Computed values

Crystal & Symmetry & System & Functional & Remark & Result \\
\hline
Ni$_7$P$_4$Sr$_2$ & Pmn2$_1$ & - & r²SCAN & - & Sr 4d contribution to N(E$_F$) in states per eV per Sr atom 0.33; Ni 3d contribution to N(E$_F$) in states per eV per Ni atom 0.68; P 3p contribution to N(E$_F$) in states per eV per P atom 0.40 \\
δ-Al3Ni2 & P-3m1 & +2.25% shear strain between [1-100] and [0001] & EAM (force field) & - & strain energy E$_s$ 0.488 meV per atom; shearing stress 0.433 GPa \\
Pd$_3$Pt$_4$ & P6$_3$/m & - & r²SCAN & - & net magnetic moment μ 0.00 μB per atom \\
Y4Ge2C & Cmce & - & r²SCAN & - & occupied C 2p band center relative to the Fermi level -2.19 eV \\
InTe$_8$Ti$_4$ & R$\bar{3}$m & - & r2SCAN+rVV10 & metallic, and in good metals electrons carry most of the heat & bulk/shear modulus ratio 1.26; v$_l$ 3.01 km s⁻¹; v$_t$ 1.87 km s⁻¹; mean sound velocity v$_m$ 2.06 km s⁻¹; Debye characteristic temperature 198 K; minimum lattice contribution to the thermal conductivity 0.39 W/m-K \\
BiInNa$_2$Te$_4$ & P2/m & - & r2SCAN+rVV10 shifted to the HSE06 gap & - & refractive index at 589 nm nearly normal to the bc plane 3.61; principal refractive index at 589 nm (axis inclined 7° to c) 3.71; b-axis refractive index at 589 nm 4.29 \\
Mg$_6$NbPb$_3$V$_2$ & C2/m & - & optB86b-vdW & - & electronic density of states near the Fermi level (within about 0.4 eV) 0.696 states/eV per atom; DOS spin polarization near E$_F$ 27.24 %; maximum local spin moment 2.255 Bohr magnetons \\
indium monosulfide & P$\bar{6}$m2 & - & r2SCAN+rVV10 & - & monolayer thickness excluding van der Waals radii 5.15 angstrom; layer strain upon isolation from the bulk -0.3 %; basal spacing of the crystal 8.12 angstrom; nearest atom-pair distance across the interlayer gap 3.73 angstrom \\
Ag$_2$CuIn$_2$ & C2/m & biaxially strained by +3% in the (010) plane & LDA & - & electronic density of states near the Fermi level (within about 0.2 eV) 0.300 states/eV per atom; strain energy E$_s$ 13.78 meV per atom; mean in-plane stress σ$_∥$ (positive = tensile) 3.617 GPa \\
As$_2$PtZr$_6$ & P$\bar{6}$2m & - & r²SCAN & - & formation energy -0.96 eV per atom \\
BeCd$_2$O$_3$ & Cmc2$_1$ & positive charge carriers (holes) & HSE06+SOC & - & absolute Seebeck coefficient S(T = 600 K) at doping level N = 1e+18 cm⁻³ 756 μV/K; absolute Seebeck coefficient S(T = 600 K) at doping level N = 1e+19 cm⁻³ 558 μV/K; absolute Seebeck coefficient S(T = 600 K) at doping level N = 1e+20 cm⁻³ 361 μV/K; absolute Seebeck coefficient S(T = 600 K) at doping level N = 1e+21 cm⁻³ 170 μV/K \\
Mn$_2$O$_{14}$Pr$_3$Sb$_3$ & R$\bar{3}$m & - & r2SCAN+U & - & Sb–O nearest-neighbor distance 1.94 angstrom; Mn–O nearest-neighbor distance 2.00 angstrom; Pr–O nearest-neighbor distance 2.37 angstrom \\